formula, space group, functional, result
Sr4BiP2, I-42d, r2SCAN+rVV10, density of electronic states at ε_F 0.82 per eV per atom
Ge3As2P, C2/m, r2SCAN+rVV10, hole eff. mass (4° from a) 0.15 m_e; m_h* (∥ b) 0.72 m_e; valence-band hole effective mass at an angle of 4° to the reciprocal axis c* 2.7 m_e